CrCl3·6H2O (#15) was studied in r2SCAN+U+rVV10, where its energy separation between the spin-up and spin-down valence band maxima equals 0.56 eV and its energy of the other spin channel's band edge above the conduction band minimum equals 0.85 eV.

Within r2SCAN, Ba3Rh2RuO9 (#160) is found to have an energy separation between the spin-up and spin-down valence band maxima of 0.13 eV and an energy of the other spin channel's band edge above the conduction band minimum of 0.64 eV.

CsCoScCl6 (C2) was studied in r2SCAN+U+rVV10, where its energy separation between the spin-up and spin-down valence band maxima equals 0.07 eV and its energy of the other spin channel's band edge above the conduction band minimum equals 0.62 eV.

Within r2SCAN+rVV10, C8H11Cl3CuN4O3 (P-1) is found to have an energy separation between the spin-up and spin-down valence band maxima of 0.19 eV and an energy of the other spin channel's band edge above the conduction band minimum of 0.84 eV.

Within r2SCAN, Yb2(C2O4)(HPO3)2·4H2O (#2) is found to have an energy separation between the spin-up and spin-down valence band maxima of 0.16 eV and an energy of the other spin channel's band edge above the conduction band minimum of 3.22 eV.

Within r2SCAN+rVV10, Li2Pb2NpO6 (P-3) is found to have an energy separation between the spin-up and spin-down valence band maxima of 0.36 eV and an energy of the other spin channel's band edge above the conduction band minimum of 0.17 eV.

SrMnF6 (#148) was studied in r2SCAN+U, where its energy separation between the spin-up and spin-down valence band maxima equals 0.32 eV and its energy of the other spin channel's band edge above the conduction band minimum equals 0.68 eV.

K2InPuBr6 (#14) was studied in r2SCAN+U, where its energy separation between the spin-up and spin-down valence band maxima equals 0.32 eV and its energy of the other spin channel's band edge above the conduction band minimum equals 1.66 eV.

Within r2SCAN, Ba2CaAmO6 (#14) is found to have an energy separation between the spin-up and spin-down valence band maxima of 0.76 eV and an energy of the other spin channel's band edge above the conduction band minimum of 1.47 eV.

VMoTe4 (#187) was studied in r2SCAN+rVV10, where its energy separation between the spin-up and spin-down valence band maxima equals 0.02 eV and its energy of the other spin channel's band edge above the conduction band minimum equals 0.10 eV.

K2EuSiSe5 (#14) was studied in r2SCAN+rVV10, where its energy separation between the spin-up and spin-down valence band maxima equals 1.97 eV and its energy of the other spin channel's band edge above the conduction band minimum equals 0.03 eV.

Within r2SCAN+U, Rb3CeF6 (#14) is found to have an energy separation between the spin-up and spin-down valence band maxima of 4.68 eV and an energy of the other spin channel's band edge above the conduction band minimum of 0.02 eV.

Mn3Cm2Sb3O14 (#12) was studied in r2SCAN+U, where its energy separation between the spin-up and spin-down valence band maxima equals 0.15 eV and its energy of the other spin channel's band edge above the conduction band minimum equals 0.48 eV.